crystal & symmetry & method & vibrational free energy F$_{vib}$ at T = 50 K [meV/atom] & vibrational free energy F$_{vib}$ at T = 100 K [meV/atom] & vibrational free energy F$_{vib}$ at T = 200 K [meV/atom] & vibrational free energy F$_{vib}$ at T = 298 K [meV/atom] & vibrational free energy F$_{vib}$ at T = 600 K [meV/atom] & vibrational free energy F$_{vib}$ at T = 1000 K [meV/atom] \\
\hline
BrNTh & P4/nmm & r²SCAN+rVV10 & 43 & 39 & 21 & -7 & -132 & -356 \\
HgSe$_{2}$Zn & Pmn2$_{1}$ & r²SCAN+rVV10 & 21 & 13 & -16 & -56 & -223 & -505 \\
InScMnS4 & Imma, no. 74 & r²SCAN & 36 & 33 & 17 & -10 & -134 & -357 \\
alpha-BiO$_{5}$PbV & - & r²SCAN & 57 & 53 & 37 & 13 & -100 & -305 \\